Calculated properties

We ran r2SCAN with HSE06 band edges on the point defect Mg_Bi in pentabismuth heptaoxide nitrate (Bi5O7(NO3)) in P2_1/c, no. 14 (4e site (0.3, 0.56, 0.41), in equilibrium with the decomposition products of the host) (remark: further charges may be stable) and found that its formation energy with the Fermi level at midgap is 0.75 eV.
We ran r2SCAN on the (110) facet of YCoNi in Imma, no. 74 and found that its E_surf is 1.57 J m⁻².
When p-type transport in CuBS2 in P2_1, no. 4 is calculated with r2SCAN+SOC (remark: The undoped crystal's own electrons and holes change the coefficient by 10 μV/K or more up to 10¹⁸ per cm³ at 900 K, and the second set's often at heavier doping and lower temperature too. Those values hang on the gap, and on giving electrons and holes the same relaxation time. r2SCAN usually makes a gap too narrow. HSE06 gives these bands a gap of 1.96 eV), the S at carrier concentration 1e+18 cm⁻³ and T = 900 K is 458 μV/K, the S at carrier concentration 1e+19 cm⁻³ and T = 900 K is 615 μV/K, the S at carrier concentration 1e+20 cm⁻³ and T = 900 K is 423 μV/K and the S at carrier concentration 1e+21 cm⁻³ and T = 900 K is 231 μV/K.
When Pd5Au5Al2 in C2/m is calculated with r2SCAN, the average Bader volume of Pd is 16.8 Å³, the average Bader volume of Au is 18.5 Å³ and the average Bader volume of Al is 6.4 Å³.